Within PBEsol, orthorhombic AlTaO4 (space group Cmmm, #65) is found to have a unit cell volume (12 atoms) of 124.2 Å³. Within PBEsol, tetragonal URuGa5 (space group P4/mmm, #123) (remark: not the ground state) is found to have a unit cell volume (7 atoms) of 122.4 Å³. Within PBEsol, SiGe (space group Imm2) is found to have a unit cell volume of 425.6 Å³ and a number of formula units Z of 10. orthorhombic CaNiAgSi2 (space group F222, #22) was studied in r2SCAN, where its unit cell volume equals 340.9 Å³ and its number of atoms in the cell equals 20. tetragonal ordered PbZr0.5Ti0.5O3 (space group P4mm, #99) was studied in SevenNet-l3i5 (machine-learned potential), where its unit cell volume equals 143.8 Å³, its number of atoms in the cell equals 10 and its volume per atom equals 14.38 Å³. Within r2SCAN, Cs2PbGe (space group P-42c) is found to have a unit cell volume (Z = 16) of 2950 Å³. Within r2SCAN, monoclinic Sr2SiO4 (space group P2_1/m, #11) is found to have a unit cell volume (14 atoms) of 200.2 Å³ and a volume per atom of 14.30 Å³. Within PET-OMat-S (machine-learned potential), tetragonal CaFeCoBi2 (space group I-4m2, #119) is found to have a unit cell volume (Z = 2) of 230.0 Å³. rhombohedral BaPtC3 (space group R-3m, #166) was studied in r2SCAN, where its unit cell volume (hexagonal axes) equals 488.7 Å³, its number of formula units Z equals 6 and its volume per atom equals 16.29 Å³. Within r2SCAN, orthorhombic YScPd (space group Pnma, #62) is found to have a unit cell volume (12 atoms) of 274.7 Å³ and a volume per atom of 22.89 Å³. rhombohedral TiZrVSe6 (space group R3, #146) was studied in r²SCAN+rVV10, where its unit cell volume (hexagonal axes, 27 atoms) equals 612.4 Å³. Within PET-OMat-S (machine-learned potential), tetragonal ScZrRh6 (space group P4/mmm, #123) is found to have a unit cell volume (Z = 1) of 122.1 Å³ and a volume per atom of 15.27 Å³. orthorhombic Pb5Se3Te2 (space group Immm, #71) was studied in PBEsol, where its unit cell volume equals 608.3 Å³ and its number of formula units Z equals 2. trigonal MnNiP2 (space group P-3m1, #164) was studied in PBE, where its unit cell volume equals 50.78 Å³ and its number of atoms in the cell equals 4. Within SOGGA, YRhZn2Cd2 (space group Imm2) is found to have a unit cell volume (Z = 2) of 207.3 Å³. Within PBE, orthorhombic Sc3GaN4 (space group Pmmm, #47) is found to have a unit cell volume of 89.27 Å³, a number of formula units Z of 1 and a volume per atom of 11.16 Å³.